Formula	Symmetry	Theory	Result
CaAgBi	P63mc	HSE06+D3	unit-cell volume 148.7 Å³; number of atoms in the cell 6
SnSi3	P3m1	WC	unit-cell volume 94.71 Å³; number of atoms in the cell 4; volume per atom 23.68 Å³
monoclinic NbTaNa2O6	P2_1/c	r2SCAN	unit-cell volume 234.2 Å³; number of formula units Z 2
orthorhombic Nb2Si3C5	Imm2	PET-MAD-S 1.6 (machine-learned potential)	volume of the conventional unit cell 236.9 Å³; number of atoms in the cell 20
orthorhombic PdTl2F3Br	Amm2	r2SCAN	conventional cell volume (14 atoms) 307.1 Å³
orthorhombic BaSiO3 (barium metasilicate)	P2_12_12_1	MACE-MPA-0 (machine-learned potential)	volume of the unit cell (20 atoms) 336.4 Å³
rhombohedral Co3RuNb2	R-3m	PBEsol	unit-cell volume (hexagonal axes) 233.0 Å³; number of formula units Z 3
BiSe2	C2/m	r²SCAN+D4	cell volume V 356.9 Å³; number of formula units Z 4
t-hafnium oxide	-	MACE-MPA-0 (machine-learned potential)	cell volume V (6 atoms) 67.51 Å³
D8₈ Mn5Si3	-	r2SCAN	conventional cell volume (16 atoms) 202.4 Å³; volume per atom 12.65 Å³
MgCdTe2	Pmn21	optB88-vdW	cell volume V (8 atoms) 284.2 Å³
triclinic MnTiO3 (manganese titanate)	P-1	r²SCAN+U	unit cell volume 112.0 Å³; number of formula units Z 2
cubic Ag7Ge	Fm-3m	r2SCAN	unit-cell volume 553.9 Å³; number of formula units Z 4
triclinic PtBi8Si7O28	P1	r2SCAN	unit cell volume (Z = 1) 609.8 Å³
cubic YFeO3 (yttrium orthoferrite)	Pm-3m	PBE	unit cell volume 53.63 Å³; number of formula units Z 1
tetragonal Sr2RbBr5	I4/mcm	r²SCAN+rVV10	unit-cell volume (32 atoms) 1027 Å³
Pt7Ag5	P2/m	PBEsol	volume of the unit cell 186.5 Å³; number of formula units Z 1
Na2CoCl4	Pnma	r²SCAN+U	unit cell volume 703.6 Å³; number of formula units Z 4; volume per atom 25.13 Å³
tetragonal Mg4SSe2Te	I-42m	r2SCAN	cell volume V 430.2 Å³; number of atoms in the cell 16
BaAg2Si	R3m	HSE06	cell volume V (hexagonal axes, 12 atoms) 316.2 Å³
CoNiGe2	Pmn21	r2SCAN	cell volume V (Z = 2) 104.5 Å³
GaAlAs2	Pmn21	GFN1-xTB (tight binding)	cell volume V 182.5 Å³; number of atoms in the cell 8
SiNbN2	P3m1	MACE-MPA-0 (machine-learned potential)	cell volume V 45.29 Å³; number of formula units Z 1
orthorhombic AuNb2B2	Cmmm	PBEsol	volume of the conventional unit cell (Z = 2) 124.6 Å³
rock-salt yttrium monoselenide	Fm-3m	HSE06	volume of the unit cell (Z = 4) 188.9 Å³
xenotime yttrium phosphate	I4_1/amd	SevenNet-l3i5 (machine-learned potential)	unit-cell volume 295.9 Å³; number of formula units Z 4; volume per atom 12.33 Å³
rhombohedral SnCaAg2Cl6	R3	MACE-MPA-0 (machine-learned potential)	cell volume V (hexagonal axes, 30 atoms) 826.7 Å³
orthorhombic CaAu2SiS4	Pmn2_1	vdW-DF2	conventional cell volume (Z = 2) 414.7 Å³
monoclinic Th8GeSi7	Cm	r2SCAN	unit-cell volume (32 atoms) 786.2 Å³; volume per atom 24.57 Å³
Mg6GaSn	Amm2	HSE06	cell volume (16 atoms) 351.5 Å³
rhombohedral GaIn3P3As	R3m	MACE-MPA-0+D3(BJ) (machine-learned potential)	unit cell volume (hexagonal axes) 604.4 Å³; number of formula units Z 3
orthorhombic Al2NiAu2Zr3Mg	Amm2	BEEF-vdW	unit cell volume 333.4 Å³; number of formula units Z 2; volume per atom 18.52 Å³